r2SCAN run on La2Rh3PdAs4 [P-4m2] finished: unit cell volume = 188.9 Å³, number of atoms in the cell = 10, volume per atom = 18.89 Å³
r2SCAN+rVV10 run on TaNb3C2N2 [P3m1] finished: unit cell volume (8 atoms) = 88.89 Å³, volume per atom = 11.11 Å³
PET-MAD-S 1.6 (machine-learned potential) run on Ra2TeF2 [I4/mmm] finished: unit cell volume (Z = 2) = 310.6 Å³, volume per atom = 31.06 Å³
r2SCAN run on Ti2SiC [P63/mmc] finished: unit cell volume (Z = 2) = 102.9 Å³, volume per atom = 12.86 Å³
MACE-MPA-0 (machine-learned potential) run on Ta8Co3C [P422] finished: unit cell volume = 179.7 Å³, number of atoms in the cell = 12
r2SCAN run on ordered Ag5PS4I1.5Cl0.5 [Cm] finished: unit cell volume (48 atoms) = 1121 Å³
r2SCAN run on MgCo5 [P-62m] (remark: doubtful: it relaxed to a cell whose proportions differ from the given one's by over 8%) finished: unit cell volume (6 atoms) = 77.49 Å³
r2SCAN+rVV10 run on face-centered cubic platinum finished: unit cell volume (4 atoms) = 60.88 Å³
PBE run on B1 hafnium carbide finished: unit cell volume (8 atoms) = 100.7 Å³
HSE06 run on Ti2WB2 [P4/mbm] finished: unit cell volume (Z = 2) = 113.8 Å³
PET-OMat-S+D3(BJ) (machine-learned potential) run on CuAsSeTe [R-3m] finished: unit cell volume (hexagonal axes, 24 atoms) = 533.2 Å³, volume per atom = 22.22 Å³
SCAN run on tetragonal Ruddlesden-Popper Sr3Hf2O7 finished: unit cell volume = 347.4 Å³, number of atoms in the cell = 24